Q: What does r2SCAN+U give for Al2CuF2O7Si2 [No. 62]?
A: The distance to the convex hull is 0.0 meV/atom and the D_calc is 3.63 g/cm^3.

Task: estimate the DFT-r2SCAN result for Cd2CuO8P2 [No. 2].
Answer: distance to the convex hull 0.0 meV/atom, E_coh per atom 4.67 eV atom⁻¹ and D_calc 4.83 g/cm^3

Q: What does r2SCAN+rVV10 give for C13H16FN5O2S2 [P-1]?
A: The distance to the convex hull is 274 meV/atom, the E_coh per atom is 4.63 eV atom⁻¹ and the D_calc is 1.59 g/cm^3.

Q: What does DFT-r2SCAN give for Rb2NbOF5 [I4mm]?
A: The distance to the convex hull is 30 meV/atom, the E_coh per atom is 4.91 eV atom⁻¹ and the D_calc is 3.69 g/cm^3.

Q: What does r2SCAN+rVV10 give for Fr2AuBr [R-3m]?
A: The distance to the convex hull is 86 meV/atom, the D_calc is 6.17 g/cm^3 and the formation energy with SOC is -1.025 eV atom⁻¹.

Task: estimate the r2SCAN+rVV10 result for C7H15NO10Zn [P-1].
Answer: distance to the convex hull 84 meV/atom, E_coh per atom 4.49 eV atom⁻¹ and D_calc 1.98 g/cm^3

Q: What does DFT-r2SCAN give for CsRb2PdF6 [P21/c]?
A: The distance to the convex hull is 43 meV/atom, the E_coh per atom is 3.58 eV atom⁻¹ and the D_calc is 4.24 g/cm^3.

Task: estimate the r2SCAN+rVV10 result for C7H6INO4S [No. 14].
Answer: distance to the convex hull 281 meV/atom, E_coh per atom 4.78 eV atom⁻¹, D_calc 2.30 g/cm^3 and formation energy with SOC -0.340 eV atom⁻¹

Q: What does DFT-r2SCAN give for O6RhSr2Zn [No. 225]?
A: The distance to the convex hull is 0.0 meV/atom, the E_coh per atom is 4.65 eV atom⁻¹ and the D_calc is 5.96 g/cm^3.

Q: What does DFT-r2SCAN give for AmCu3O7RaSr [No. 25] (remark: One compound that might be among its lowest competing phases, Ra8Sr2Cu15Am5O35 (structure by analogy, space group Pmm2, with 65 atoms in its primitive cell), went uncalculated, so the energy above the hull may be too low)?
A: The distance to the convex hull is 65 meV/atom.

Task: estimate the r2SCAN+rVV10 result for C7H8ClNOZn [P212121].
Answer: distance to the convex hull 165 meV/atom, E_coh per atom 4.68 eV atom⁻¹ and D_calc 1.86 g/cm^3

Task: estimate the r2SCAN+U result for NiRuSbO6 [P-31c].
Answer: distance to the convex hull 93 meV/atom, D_calc 6.31 g/cm^3 and formation energy with SOC -1.318 eV atom⁻¹

Task: estimate the r2SCAN+U result for CrCuO6Ta [No. 102].
Answer: distance to the convex hull 75 meV/atom, D_calc 7.04 g/cm^3 and formation energy with SOC -2.061 eV atom⁻¹

Task: estimate the r2SCAN+rVV10 result for S3TiTl2 [No. 11].
Answer: distance to the convex hull 2 meV/atom, E_coh per atom 4.14 eV atom⁻¹, D_calc 6.59 g/cm^3 and formation energy with SOC -0.956 eV atom⁻¹

Task: estimate the r2SCAN+rVV10 result for As2Cl9Cs2Rb [No. 164].
Answer: distance to the convex hull 3 meV/atom, E_coh per atom 3.04 eV atom⁻¹ and D_calc 3.36 g/cm^3

Q: What does r2SCAN+rVV10 give for Al2As3Fr3 [No. 11]?
A: The distance to the convex hull is 0.0 meV/atom, the D_calc is 6.00 g/cm^3 and the formation energy with SOC is -0.706 eV atom⁻¹.